DFT results

With r²SCAN+U, we obtain for Ag3FeCl2F6 in C2/m a nearest neighbours (Fe–F) of 1.89 Å, a nearest neighbours (Ag–F) of 2.25 Å and a nearest neighbours (Ag–Cl) of 2.43 Å.
With r²SCAN+rVV10, we obtain for the Mg (101̄0)/monolayer MoSSe (Se side down) junction a unrelaxed work of separation of 0.547 J/m², a spacing of 2.65 Å, a work function of the contact of 3.734 eV and a change of vacuum level on adding the sheet of 1.215 eV.
Calculations on La₂RuIn in No. 63 with r2SCAN yield a volume of 29 Å³/atom.
Calculations on PaOBr₃ (001) with a BeO (101̄0) overlayer with r²SCAN+rVV10 yield a work of separation of 0.18 J/m², a shortest distance across of 2.81 Å and an interface dipole of 0.47 eV.
Calculations on ordered CsBa₀.₂₅Sr₀.₇₅Bi in No. 121 ((001) biaxial strain, ε = -1.6%) with HSE06 yield a calculated smallest direct gap of 1.218 eV, an energy relative to the unstrained cell of 1.834 meV/atom and a mean in-plane stress, positive in tension of -0.361 GPa.
With r²SCAN+rVV10, we obtain for P63/mmc Hf(0001) on P63/mmc MoSe2(0001) a shortest distance across of 2.68 Å and an interface dipole of -0.104 eV.
Calculations on CoNi₅ in No. 189 with r2SCAN yield a lowest optical phonon at the zone centre (negative if imaginary) of 136.5 cm⁻¹.
Calculations on Ga₂AlPSb₂ in No. 156 ((101̄0) biaxial strain, ε = -2%) with PBEsol yield a volume of 25 Å³/atom.
Calculations on a neutral lutetium vacancy (V_Lu) in LuYAl₂O₆ in No. 31 (Lu-rich) with r2SCAN yield a formation energy of 13.8 eV.
With r2SCAN, we obtain for LaZnSi in P-6m2 (+3% biaxial strain in the (0001) plane, other dimensions held) a calculated band gap of 0.0 eV.
Calculations on Rb8Tl11 in R-3c with r2SCAN yield a formation energy of -0.2 eV/atom.
With r2SCAN, we obtain for Hf₂Ni₃Zn₂ in No. 166 a unscreened plasma energy of free electrons of 3.21 eV, a least unscreened plasma energy over polarisations of 2.91 eV, a lowest plasmon of 12.77 eV, a sunlight absorbed by an opaque piece of 46 %, a daylight through a 10 nm film of 28 % and a width of hyperbolic range of 0.00 eV.